DFT results

A15 Mo₃Ga; r²SCAN; unscreened Drude plasma frequency ħω_p: 4.34 eV; energy of the lowest-lying plasmon: 22.10 eV; solar absorptance αs (opaque): 38 %; visible light transmission (VLT) through a 10 nm film: 13 %; avg. Im ε_inter for λ from 800 to 2500 nm: 51
CeFeC2 (Cc); DFT-LDA; mean atomic volume: 12.0 Å3/atom
tetragonal AlZrSbO₆ (P4₂nm, no. 102); r2SCAN+SOC; valence-band spin-splitting energy: 0.00 meV; spin-orbit-induced spin splitting in the conduction band: 0.00 meV
orthorhombic KRaAs (Pnma, no. 62); r2SCAN+rVV10; occupation n_3p per K atom: 6.0; band center ε_3p − E_VBM of occupied K states: -14.63 eV; occupation n_4s per As atom: 1.8; band center ε_4s − E_VBM of occupied As states: -8.55 eV; occupation n_4p per As atom: 4.9; band center ε_4p − E_VBM of occupied As states: -0.64 eV
monoclinic YWN₃ (P2₁/m, no. 11), Y_W; HSE; (+2/+1) level relative to the valence band maximum: 0.96 eV; (+2/+1) level's depth below the conduction band minimum: 1.43 eV; (+1/-3) level relative to the valence band maximum: 1.33 eV; (+1/-3) level's depth below the conduction band minimum: 1.06 eV
cubic perovskite cesium magnesium fluoride, at T = 300 K; r²SCAN; lattice thermal conductivity (kL): 3.8 W/m·K; isotopically pure lattice thermal conductivity: 3.8 W/m·K; lattice contribution to the thermal conductivity with 100 nm grains: 3.0 W/m·K; thermal diffusivity of the lattice: 1.5 mm²/s; isochoric volumetric heat capacity: 2.52 MJ/(m³ K); anharmonic linewidth/frequency (heat-capacity-weighted, %): 4.7
monoclinic LiGaSi₂O₆ (C2/c, no. 15), V_Ga, Δμ at the growth limit of lowest defect ΔHf; r2SCAN with HSE06 band edges (remark: The perfect crystal gains by a distortion that a defect or a carrier set off in another calculation, so it is probably unstable at 0 K, and these numbers are for the undistorted form); defect formation energy of the +1 charge state for EF at the valence band edge: 4.50 eV; defect formation energy of the 0 charge state for EF at the valence band edge: 6.39 eV; defect formation energy of the -1 charge state for EF at the valence band edge: 8.50 eV; defect formation energy of the -2 charge state for EF at the valence band edge: 10.12 eV; defect formation energy of the -3 charge state for EF at the valence band edge: 13.70 eV
orthorhombic Pb₂SnNb₃O₉ (Cmmm, no. 65); r²SCAN; mean atomic volume: 13.3 Å3/atom
In4AlP2Sb3 (Cm), (010) surface, 6.5 Å film; HISS; calculated minimum vertical band gap: 1.206 eV
monoclinic Cu₂Mn₃O₈ (C2/m, no. 12); r2SCAN+U; main component Vzz of the EFG tensor at Cu: -18.8 ×10²¹ V/m²; EFG asymmetry parameter η at the Cu site: 0.00; absolute value of eQV_zz/h at the copper nucleus: 99.8 MHz; position of the highest-frequency peak in the copper NQR spectrum: 49.9 MHz
monoclinic CuAu₁₁Si₂ (Cm, no. 8), dopants on nearby sites; r²SCAN; minimum Cu–Cu separation: 2.891 Å
ZnAl4O7 (C2/c), electrons; HSE06+SOC; 900 K Seebeck coefficient when doped to 1e+18 carriers per cubic centimeter: -522 uV/K; 900 K Seebeck coefficient when doped to 1e+19 carriers per cubic centimeter: -326 uV/K; 900 K Seebeck coefficient when doped to 1e+20 carriers per cubic centimeter: -147 uV/K
triclinic Ni₃Mn₂Nb(PO₄)₆ (P1, no. 1); r2SCAN+U; electron effective mass me* at 7° from c: 1.6 m0; electron effective mass me* at 12° from a: 2.5 m0; electron effective mass at 14° from the normal to the ac plane: 4.5 m0
orthorhombic ordered Sc₀.₆In₀.₄N (Immm, no. 71); PET-OMAD-S (machine-learned potential); mean atomic volume: 11.7 Å3/atom
amorphous Hf39Al26Ba21Y14 oxide; r2SCAN with HSE06's shift (remark: a learned potential made the glass); calculated Tauc gap energy ET: 5.518 eV; real part of the refractive index at 633 nm: 1.896
Y3Zn (P4/mmm); r²SCAN; formation energy per atom: -0.15 eV/atom
tetragonal GaAlTeO₆ (P4₂nm, no. 102); r²SCAN; dNN(Al–O): 1.89 Å; dNN(Te–O): 1.92 Å; dNN(Ga–O): 1.96 Å
Hf2ZrNbS8 (Pm), sheet, 1 layer; HSE06+D3(BJ); vacuum work function: 5.48 eV
monoclinic C₄H₁₂CoO₉ (Cc, no. 9); r2SCAN+U+rVV10; site-resolved magnetic moment (Co): 2.64 μ_B
amorphous Fe69Nb18B13; r²SCAN (remark: a learned potential made the glass; this method failed its lab check); lattice thermal conductivity κL at 300 K: 0.81 W/m·K
rhombohedral Ge₃InGaTe₆ (R3m, no. 160); DFT-LDA; electronic DOS in a window of about ±0.4 eV centered on the Fermi energy: 0.308 states/eV per atom
Ti3NiSi3 (C2/m); r²SCAN; unscreened Drude plasma frequency ħω_p: 2.28 eV; smallest principal Drude plasma energy ħω_p: 2.02 eV; energy of the lowest-lying plasmon: 18.72 eV; solar absorptance αs (opaque): 46 %; visible light transmission (VLT) through a 10 nm film: 26 %; bandwidth of hyperbolic dispersion: 0.00 eV
Co2TiSe3 (P21/m); r2SCAN+rVV10; logarithmic derivative of the magnetic moment with respect to volume: 0.41; bulk modulus B: 29.1 GPa
orthorhombic PbCuCmSe₃ (Cmcm, no. 63); r2SCAN+rVV10 shifted to the HSE06 gap; n (E ∥ a, λ = 589 nm): 3.86; real part of the refractive index for E ∥ b at 589 nm: 3.57; refractive index at 589 nm for light polarized along c: 3.52